First-principles data

| formula | space group | case | functional | remark | ω_max(Γ) [1/cm] |
|---|---|---|---|---|---|
| Au1 Gd3 In3 Pt2 | P-62m, No. 189 | - | GGA-PBEsol | without LO-TO splitting | 162 |
| In1 N3 W1 | R3c, No. 161 | in the unit cell of YWN3 | GGA-PBEsol | without LO-TO splitting | 910 |
| Al1 Ir1 Li1 V1 | F-43m, No. 216 | - | PET-OMat-S+D3(BJ) (machine-learned potential) | without LO-TO splitting | 488 |
| F3 Kr1 | P21/c, No. 14 | external pressure of 1.5 GPa | HSE06+D3(BJ) | without LO-TO splitting | 614 |
| C8 K5 N8 Nb1 | I-4, No. 82 | - | r²SCAN | has imaginary modes; without LO-TO splitting | 2150 |
| Ca1 Pt1 Ru1 Si2 | I-4m2, No. 119 | - | LDA | without LO-TO splitting | 464 |
| Al1 Ba2 Ga1 Sn2 Zn4 | Amm2, No. 38 | - | PET-MAD-S 1.6 (machine-learned potential) | without LO-TO splitting | 253 |
| Ag6 Bi1 F12 | P-1, No. 2 | - | r²SCAN | without LO-TO splitting | 442 |
| Cd3BeS3Te | R3m | - | HSE | without LO-TO splitting | 450 |
| GaAl3P2Bi2 | R3m | +1.5% biaxial strain in the (0001) plane, other dimensions held | MACE-MPA-0 (machine-learned potential) | without LO-TO splitting | 400 |
| Ca1 Cu2 S1 Se3 Sn1 | Cm, No. 8 | - | GGA-PBEsol | without LO-TO splitting | 324 |
| Al2 Ga3 In3 N8 | P3m1, No. 156 | - | r²SCAN | without LO-TO splitting | 815 |